rhombohedral BiAlB₂O₆ (space group R-3c), neutral vacant O site (Va_O)
functional: r2SCAN
change of the net moment by a vacancy: 0.00 μB

triclinic ReSi₁₈N₃₀H₁₁ (space group P1)
functional: r2SCAN
energy of formation: -0.92 eV per atom

hexagonal GaPd₂Y (space group P6₃/mmc)
functional: r2SCAN
unscreened plasma energy of free electrons: 5.23 eV
least unscreened plasma energy over polarisations: 4.14 eV
lowest plasmon: 12.56 eV
plasmonic quality −ε1/ε2 at 633 nm: 0.79
sunlight absorbed by an opaque piece: 36 %
daylight through a 10 nm film: 51 %

orthorhombic Cu₆HfY (space group Pmm2)
functional: r2SCAN
plasma frequency: 3.91 eV
rms Fermi velocity: 4.14 ×10⁵ m/s
resistivity times mean free path: 14.8 ×10⁻¹⁶ Ω m²
lowest plasma frequency: 3.42 eV
highest plasma frequency: 4.39 eV
resistivity times mean free path along best axis: 12.0 ×10⁻¹⁶ Ω m²

C15 Pt₂Pu, Pt-site Al (Al_Pt), 1 of 16 replaced
functional: rVV10
remark: doubtful: it includes the strain energy of another functional's geometry
substitution energy: -0.72 eV

cubic antimony trioxide (space group Fd-3m)
functional: r2SCAN+rVV10
energy of formation: -1.45 eV per atom
expt.: formation enthalpy = -166.6 kcal/mol (II, octahedral, 298 K)

monoclinic Sn₂Ag₃NiPd₂ (space group Pm), Pd-site Pt (Pt_Pd) (site 2 of 2), 1 of 8 replaced
functional: HSE06
density of states within about 0.4 eV of the Fermi level: 0.337 states/eV per atom

HgGa2Te3S (space group P1)
functional: r2SCAN+rVV10
energy above hull: 33 meV/atom
cohesive energy: 2.90 eV/atom
density: 6.06 g/cm³
formation energy with spin-orbit coupling: -0.411 eV/atom

orthorhombic potassium cuprate(III) (010)/Nowotny–Juza lithium zinc phosphide (110)
functional: r2SCAN+rVV10
work of separation: 0.804 J/m²
shortest distance across: 1.82 Å
interface dipole: -2.51 eV

tetragonal Cu₂AgPS₄ (space group I-42m)
functional: r2SCAN
field gradient Vzz (Ag): 10.1 ×10²¹ V/m²
field gradient's asymmetry (Ag): 0.00
field gradient Vzz (Cu): -0.33 ×10²¹ V/m²
field gradient's asymmetry (Cu): 0.00
quadrupole coupling size (Cu): 1.78 MHz
highest NQR line (Cu): 0.888 MHz

rhombohedral ordered LiTa₀.₂₅Nb₀.₇₅O₃ (space group R3), at 300 kelvin
functional: r2SCAN
frequency below which heat is carried (50%): 78 cm-1
frequency below which heat is carried (90%): 190 cm-1

triclinic InCuI₂Br₂ (space group P1)
functional: r2SCAN+rVV10 shifted to the HSE06 gap
refractive index at long wavelengths: 2.10
electronic permittivity: 4.41
refractive index at 589 nm: 2.23
birefringence at long wavelengths: 0.086
birefringence at 589 nm: 0.119
onset of direct absorption at 1 per μm: 2.55 eV

tetragonal Al₂BP₃ (space group I-4m2), applied [001]–[110] shear of +4.5%
functional: r2SCAN
mean distance to the nearest neighbour: 2.191 Å
shortest distance from Al to its first shell of neighbours: 2.302 Å
longest distance from Al to its first shell of neighbours: 2.345 Å

Si₆₄C₂₆O₁₀ glass (ρ = 2.358 g/cm³)
functional: r2SCAN+rVV10
remark: a learned potential made the glass; this method failed its lab check; its conductivities tend to be low
Allen-Feldman thermal conductivity at 300 K: 0.754 W/(m K)
thermal diffusivity at 300 K: 0.424 mm²/s

monoclinic Pb₂UO₁₁Te₃ (space group P2₁/c)
functional: r2SCAN
energy of formation: -1.70 eV per atom

CuHf3S6 (space group P31m)
functional: PBEsol
shear modulus: 34 GPa
Young's modulus: 85 GPa

Fe2CoCu (space group P4/mmm), double counting: fixed, bands: pbesol, kelvin: 600
functional: PBEsol+DMFT at 600 K with a fixed double counting
magnetic ions' share of the states at the poorer edge of the gap by DMFT, taken as 0 if there is no gap or a wide band sets it: 0.00 %
mean lasting moment of the Fe atoms by DMFT: 2.31 μB

Mg2C3 (space group C2/m), +3.6% uniaxial strain along [001]
functional: r2SCAN
energy relative to the unstrained cell: 3.420 meV/atom
uniaxial stress, positive in tension: 2.838 GPa

Rb2NpCl4F2 (space group C2/m)
functional: r2SCAN+U
volume: 27.3 Å³ per atom

Ge6C (space group R3m), neutral C vacancy (site 1 of 2), 42-atom cell
functional: GFN1-xTB (tight binding)
density of states within about 0.4 eV of the Fermi level: 0.241 states/eV per atom

hexagonal SnGaHf₄N₂ (space group P-6m2)
functional: r2SCAN
mean Bader charge (Hf): 1.53 e
mean Bader charge (Ga): -1.13 e
mean Bader charge (Sn): -0.98 e
mean Bader charge (N): -2.00 e

monoclinic Ag₃KTe₂ (space group C2/m)
functional: r2SCAN+rVV10
mean Bader charge (K): 0.81 e
mean Bader charge (Ag): 0.12 e
mean Bader charge (Te): -0.59 e

SrTb2Se4 (space group Pnma)
functional: r2SCAN+rVV10
hole mass (along a): 0.36 m_e
hole mass (along c): 1.2 m_e
hole mass (along b): 2.0 m_e

tetragonal MoZrBa₂O₆ (space group I4/mmm)
functional: HSE06
calculated least direct gap: 0.88 eV